DFT results

crystal	space group	method	remark	result
Co8TaZr3	R3m	r²SCAN + spin-orbit coupling	-	magnetic polarization J (spin only) 0.65 T
Ru3Ba6O12Cl2	P-3m1	r²SCAN	-	G-modulus 24.4 GPa; Young's modulus 64.5 GPa; Poisson's coefficient ν 0.32; theoretical density 5.21 g cm⁻³; modulus of hydrostatic compression 59.9 GPa; universal anisotropy index A^U 1.5
Zn2SrO3	Cmc21	r²SCAN	-	volume per atom 14.2 A^3/atom
Al0.75Ga0.25As0.75Sb0.25/Ge heterojunction on Ge(110)	-	HSE06 + spin-orbit coupling	-	hole barrier from Al0.75Ga0.25As0.75Sb0.25 into Ge -0.628 eV; calculated band gap E_g of Al0.75Ga0.25As0.75Sb0.25 1.275 eV; calculated band gap E_g of Ge 0.716 eV
Al2CuTi3C	Fd-3m	r²SCAN	-	minimum titanium–carbon bond distance d_min 2.14 angstrom; minimum copper–aluminum bond distance d_min 2.49 angstrom
PbAtI	Cm	rVV10	-	bulk modulus K 17 GPa
ZrI2Br	Ama2	r²SCAN+rVV10	-	density of states at the Fermi level with spin-orbit coupling 0.15 per eV per atom
BaNiGe3	I4mm	r²SCAN	-	electron occupation of the 4p subshell per germanium atom 2.9; centroid of the occupied Ge 4p PDOS (E_F = 0) -3.07 eV
Pt3SnGe2	P6/mmm	LDA	-	frequency of the lowest Γ-point optical mode (negative values denote imaginary frequencies) -39.21 cm⁻¹
β-Al0.5In0.25Ga1.25O3/β-(AlxGa1−x)2O3 (x = 0.375) heterojunction on β-Ga2O3(010)	-	a dielectric-dependent hybrid + spin-orbit coupling	this method failed a lab check: barrier for holes	hole barrier from β-Al0.5In0.25Ga1.25O3 into β-Al0.75Ga1.25O3 0.067 eV
Sb2SiTe5	P-1	r²SCAN+rVV10	-	volume per atom 33.5 A^3/atom
MoZn2SrN4	P6522	r²SCAN	-	net magnetic moment μ 0.00 μB/atom